Simulation summary

* FeSi-type RuGe: r2SCAN specific heat capacity at 300 K 0.271 J/(g K), electronic contribution to the heat capacity 0.4 J/(mol K)
* hexagonal ScNiPtGa (P-6m2): r2SCAN ΔE_hull 49 meV atom⁻¹, cohesive energy Ec 5.14 eV atom⁻¹, electronic density of states at the Fermi level N(EF) 0.67 per eV per atom, γ_bare 6.28 mJ/(mol K²), theoretical density 9.72 g/cm^3, formation energy E_f calculated with spin–orbit coupling (SOC) -0.831 eV atom⁻¹
* L12 YbTl3: r2SCAN ΔE_hull 0.0 meV atom⁻¹, cohesive energy Ec 2.36 eV atom⁻¹, electronic density of states at the Fermi level N(EF) 0.65 per eV per atom, γ_bare 6.12 mJ/(mol K²), theoretical density 12.06 g/cm^3, formation energy E_f calculated with spin–orbit coupling (SOC) -0.327 eV atom⁻¹ [observed: formation enthalpy -26.21 kcal/mol (AuCu3 type, 298 K, DTA)]
* rhombohedral FePd2Ag (R3m): r2SCAN ΔE_hull 56 meV atom⁻¹, cohesive energy Ec 4.00 eV atom⁻¹, electronic density of states at the Fermi level N(EF) 0.55 per eV per atom, γ_bare 5.20 mJ/(mol K²), theoretical density 10.46 g/cm^3